Compound; Space group; Theory; Result
monoclinic MgP₂Sb₂Si₂Zn; C2, monoclinic; PBEsol; "unit cell volume 378.0 Å³; number of formula units Z 2"
cubic Se₂Sn; Fd3̄m, cubic; PET-OMat-S (machine-learned potential); "unit cell volume 1335 Å³; number of atoms in the cell 48"